Computed values

Calculations on BiIn3S6 [P21/m] with r2SCAN + SOC yield an intrinsic S at T = 900 K (DOS scattering model) of -594 μV/K.
Calculations on cristobalite-like GeSe2 [I-42d] with r2SCAN + SOC yield an intrinsic S at T = 900 K (DOS scattering model) of -475 μV/K.
Calculations on IrSbS [Pca21] with HSE06 + SOC yield an intrinsic S at T = 900 K (DOS scattering model) of -879 μV/K.
With HSE06 + SOC, we obtain for Al₂Si₂Sr [P3̄m1] an intrinsic S at T = 300 K (DOS scattering model) of -6 μV/K, an intrinsic S at T = 600 K (DOS scattering model) of -23 μV/K and an intrinsic S at T = 900 K (DOS scattering model) of -39 μV/K.
With HSE06 + SOC, we obtain for IrSbSe [Pca21] an intrinsic S at T = 900 K (DOS scattering model) of -668 μV/K.
Calculations on AlAs₃Sr₃ [Cmce] with HSE06 + SOC yield an intrinsic S at T = 900 K (DOS scattering model) of -746 μV/K.
Calculations on monoclinic NaS₂Sb [C2/c] with r2SCAN + SOC yield an intrinsic S at T = 600 K (DOS scattering model) of 765 μV/K and an intrinsic S at T = 900 K (DOS scattering model) of 475 μV/K.
Calculations on BiCaSe₄Y [P2/m] with HSE06 + SOC yield an intrinsic S at T = 900 K (DOS scattering model) of -440 μV/K.
Calculations on Cu₃PSSe₃ [Cm] with HSE06 + SOC yield an intrinsic S at T = 600 K (DOS scattering model) of -384 μV/K and an intrinsic S at T = 900 K (DOS scattering model) of -299 μV/K.
With HSE06 + SOC, we obtain for AgCuGa₂Se₂Te₂ [C2] an intrinsic S at T = 600 K (DOS scattering model) of -895 μV/K and an intrinsic S at T = 900 K (DOS scattering model) of -600 μV/K.
Calculations on Cu₂SeTe₂Zr [C2/m] with HSE06 + SOC yield an intrinsic S at T = 300 K (DOS scattering model) of 844 μV/K, an intrinsic S at T = 600 K (DOS scattering model) of 403 μV/K and an intrinsic S at T = 900 K (DOS scattering model) of 262 μV/K.
Calculations on Ba₂NiO₆Pt [P3̄m1] with r2SCAN+U + SOC (remark: The undoped crystal's own electrons and holes change the coefficient by 10 μV/K or more up to 10¹⁹ per cm³ at 900 K, and the second set's often at heavier doping and lower temperature too. Those values, of which some even have their sign reversed, hang on the gap, and on giving electrons and holes the same relaxation time. HSE06 gives these bands a gap of 2.47 eV; The holes are so heavy that they may hop rather than move in bands, which the calculation assumes) yield an intrinsic S at T = 600 K (DOS scattering model) of -971 μV/K and an intrinsic S at T = 900 K (DOS scattering model) of -631 μV/K.
With HSE06 + SOC, we obtain for CaSn₄Te₅ [Immm] an intrinsic S at T = 300 K (DOS scattering model) of 379 μV/K, an intrinsic S at T = 600 K (DOS scattering model) of 261 μV/K and an intrinsic S at T = 900 K (DOS scattering model) of 182 μV/K.
With r2SCAN + SOC, we obtain for Al3AsTe3 [Cm] (remark: The undoped crystal's own electrons and holes change the coefficient by 10 μV/K or more up to 10¹⁹ per cm³ at 900 K, and the second set's often at heavier doping and lower temperature too. Those values hang on the gap, and on giving electrons and holes the same relaxation time. r2SCAN usually makes a gap too narrow. HSE06 gives these bands a gap of 1.13 eV) an intrinsic S at T = 600 K (DOS scattering model) of -514 μV/K and an intrinsic S at T = 900 K (DOS scattering model) of -320 μV/K.
Calculations on zincblende InSb with HSE06 + SOC yield an intrinsic S at T = 300 K (DOS scattering model) of -154 μV/K, an intrinsic S at T = 600 K (DOS scattering model) of -69 μV/K and an intrinsic S at T = 900 K (DOS scattering model) of -48 μV/K.
Calculations on Au₃RbSe₂ [P3̄m1] with HSE06 + SOC yield an intrinsic S at T = 900 K (DOS scattering model) of -267 μV/K.
With r2SCAN + SOC, we obtain for Ca₂N₃Nb [C2/c] an intrinsic S at T = 900 K (DOS scattering model) of 71 μV/K.
Calculations on MoS₄W [Cmm2] with HSE06 + SOC yield an intrinsic S at T = 900 K (DOS scattering model) of 626 μV/K.
With HSE06 + SOC, we obtain for PbS₂ [I4/mcm] an intrinsic S at T = 300 K (DOS scattering model) of 320 μV/K, an intrinsic S at T = 600 K (DOS scattering model) of 186 μV/K and an intrinsic S at T = 900 K (DOS scattering model) of 139 μV/K.
With HSE06 + SOC, we obtain for BRh₃Zr [Pm3̄m] an intrinsic S at T = 300 K (DOS scattering model) of -2 μV/K, an intrinsic S at T = 600 K (DOS scattering model) of 1 μV/K and an intrinsic S at T = 900 K (DOS scattering model) of -5 μV/K.
With r2SCAN + SOC, we obtain for GeIn₄S₃ [I4/mmm] (remark: The undoped crystal's own electrons and holes change the coefficient by 10 μV/K or more up to 10²¹ per cm³ at 300 K, up to 10²¹ at 600 K and up to 10²¹ at 900 K, and the second set's often at heavier doping and lower temperature too. Those values, of which some even have their sign reversed, hang on the overlap, and on giving electrons and holes the same relaxation time. r2SCAN can close a real gap. HSE06 gives these bands no gap) an intrinsic S at T = 300 K (DOS scattering model) of 9 μV/K, an intrinsic S at T = 600 K (DOS scattering model) of 14 μV/K and an intrinsic S at T = 900 K (DOS scattering model) of 17 μV/K.
Calculations on O₆Pd₂PtZn [Cmmm] with r2SCAN + SOC (remark: The undoped crystal's own electrons and holes change the coefficient by 10 μV/K or more up to 10²⁰ per cm³ at 300 K, up to 10²¹ at 600 K and up to 10²¹ at 900 K, and the second set's often at heavier doping and lower temperature too. Those values hang on the overlap, and on giving electrons and holes the same relaxation time. r2SCAN can close a real gap) yield an intrinsic S at T = 300 K (DOS scattering model) of 26 μV/K, an intrinsic S at T = 600 K (DOS scattering model) of 134 μV/K and an intrinsic S at T = 900 K (DOS scattering model) of 171 μV/K.
With HSE06 + SOC, we obtain for SeTe₄Zn₅ [P3m1] an intrinsic S at T = 600 K (DOS scattering model) of -673 μV/K and an intrinsic S at T = 900 K (DOS scattering model) of -562 μV/K.
With HSE06 + SOC, we obtain for BiSbTe₃ [P2/m] an intrinsic S at T = 300 K (DOS scattering model) of -100 μV/K, an intrinsic S at T = 600 K (DOS scattering model) of -106 μV/K and an intrinsic S at T = 900 K (DOS scattering model) of -100 μV/K.